Calculated properties

crystal & symmetry & functional & result \\
\hline
CsBi2CuS4 & Cmcm, no. 63 & r2SCAN & unit cell volume 838.4 Å³; number of atoms in the cell 32; volume per atom 26.20 Å³ \\
Rh3Te & P4/nmm, no. 129 & PBE & unit cell volume 157.5 Å³; number of formula units Z 2 \\
ZrTe2 & C2/m & PBEsol & unit cell volume (Z = 4) 308.1 Å³ \\
Ca2HfSc3Ir4 & C222, no. 21 & MACE-MPA-0 (machine-learned potential) & unit cell volume (Z = 2) 439.3 Å³; volume per atom 21.96 Å³ \\
TaNi6Ga & P4/mmm, no. 123 & MACE-MPA-0 (machine-learned potential) & unit cell volume (8 atoms) 95.22 Å³; volume per atom 11.90 Å³ \\
Zr3Fe2Cu & P4/mmm, no. 123 & PBEsol & unit cell volume 94.75 Å³; number of formula units Z 1 \\
Au5BO4 & P1, no. 1 & r2SCAN & unit cell volume (Z = 8) 1164 Å³ \\
SnV4O12 & C2, no. 5 & r2SCAN & unit cell volume (34 atoms) 501.2 Å³ \\